Computed values

K2CdGeS4 (space group I-4, #82) by HSE -> unit cell volume (Z = 2) 441.6 Å³
Cu2CdGeO4 (space group P-3m1, #164) by PBE+D3(BJ) -> volume of the conventional unit cell 93.19 Å³, number of formula units Z 1
Zr2Mn3Sn (space group P63/mmc, #194) by r²SCAN -> conventional cell volume (Z = 2) 220.8 Å³, volume per atom 18.40 Å³
HgTeS3 (space group P31, #144) by r²SCAN -> unit cell volume (15 atoms) 400.7 Å³, volume per atom 26.71 Å³
DyGa3 (space group Pm-3m, #221) by r²SCAN -> volume of the unit cell (4 atoms) 75.76 Å³
La3Ga3Al2 (space group Cmcm, #63) by r²SCAN -> unit cell volume 787.2 Å³, number of formula units Z 4
In3Ga2PSb4 (space group R3m, #160) by GGA-PBEsol -> unit-cell volume (hexagonal axes, 30 atoms) 913.1 Å³, volume per atom 30.44 Å³
YP2O6F (space group I212121, #24) by r²SCAN -> conventional cell volume 582.0 Å³, number of formula units Z 4
Ti3TaS4 (space group P-6m2) by r²SCAN -> conventional cell volume (Z = 1) 119.4 Å³
MoSnO4 (space group Pmn21, #31) by GGA-PBEsol -> unit cell volume 141.4 Å³, number of formula units Z 2
BiIn2GaO6 (space group R3, #146) by GGA-PBE -> unit cell volume (hexagonal axes) 392.9 Å³, number of formula units Z 3
RuO4 (space group P-43n) by r²SCAN+rVV10 -> conventional cell volume (40 atoms) 573.6 Å³, volume per atom 14.34 Å³
Na2CdO2 (space group C2/c) by r²SCAN -> volume of the unit cell (Z = 4) 298.6 Å³
HoCo4B (space group P6/mmm, #191) by GGA-PBE -> unit cell volume (12 atoms) 147.2 Å³
Sc5Cu4Al (space group P4/mmm, #123) by PET-OMat-S (machine-learned potential) -> unit cell volume (10 atoms) 176.5 Å³
LuAlO3 (space group R3c, #161) by vdW-DF-C09 -> conventional cell volume (hexagonal axes, Z = 6) 300.4 Å³